Computed values

Formula  Symmetry  System  Theory  Remark  Result
AgCuAl2O4  P-6m2  interstitial H  r2SCAN with HSE06 band edges  -  emission linewidth at room temperature for hole capture by the 0 charge state 0.41 eV
ScAlO₃ perovskite  -  oxygen interstitial (Oᵢ)  r2SCAN with HSE06 band edges  further charges may be stable  emission FWHM at room temperature for electron capture in charge state -1 0.93 eV
Zn2TiO4  P4322  Pr on Zn's site, site 4c at 0.25 0.25 0.62  r2SCAN with HSE06 band edges  further charges may be stable  emission linewidth at room temperature for hole capture by the 0 charge state 0.58 eV
TeO₂  #15  oxygen-site chlorine (Cl(O))  r2SCAN+rVV10 with HSE06 band edges  further charges may be stable  emission linewidth at room temperature for hole capture by the -1 charge state 0.50 eV
Zn₃SeS₂  #9  selenium monovacancy (V(Se))  r2SCAN with HSE06 band edges  further charges may be stable  emission FWHM at room temperature for electron capture in charge state +1 0.59 eV
K₃VO₃S  #11  potassium-site barium (Ba(K)), site 2e at 0.26 0.25 0.5  r2SCAN with HSE06 band edges  further charges may be stable  emission linewidth at room temperature for hole capture by the 0 charge state 0.45 eV
Ba₄TiN₄  #2  nitrogen-site carbon (C(N)), site 2i at 0.08 0.64 0.14  r2SCAN with HSE06 band edges  -  emission linewidth at room temperature for hole capture by the -1 charge state 0.35 eV
InGa₃N₄  #156  gallium-site nickel (Ni(Ga)), site 1b at 1/3 2/3 0.26  r2SCAN with HSE06 band edges  further charges may be stable  emission linewidth at room temperature for hole capture by the -1 charge state 0.35 eV
SrY2O4  Cmcm  Y vacancy  r2SCAN with HSE06 band edges  -  emission FWHM at room temperature for electron capture in charge state -2 0.63 eV
YBS₃O₁₂  #15  boron-site beryllium (Be(B))  r2SCAN with HSE06 band edges  further charges may be stable  emission FWHM at room temperature for electron capture in charge state 0 0.89 eV
cubic Sc2O3  Ia-3  interstitial Sc  HSE06  -  emission linewidth at room temperature for hole capture by the +2 charge state 0.64 eV
MgCdTe₂  #156  tellurium-on-cadmium antisite (Te(Cd))  r2SCAN+rVV10 with HSE06 band edges  -  emission linewidth at room temperature for hole capture by the -1 charge state 0.51 eV
ilmenite-type ZnGeO3  R-3  N on O's site  r2SCAN with HSE06 band edges  -  emission linewidth at room temperature for hole capture by the -1 charge state 0.60 eV
BeZnSn2As4  I-4  As vacancy  r2SCAN with HSE06 band edges  -  emission FWHM at room temperature for electron capture in charge state 0 0.22 eV
GaAl₃P₄  #215  aluminum monovacancy (V(Al))  HSE06  -  emission linewidth at room temperature for hole capture by the -2 charge state 0.28 eV
Lu2WO6  P2/c  F on O's site, site 4g at 0.01 0.14 0.89  r2SCAN with HSE06 band edges  further charges may be stable  emission linewidth at room temperature for hole capture by the 0 charge state 0.64 eV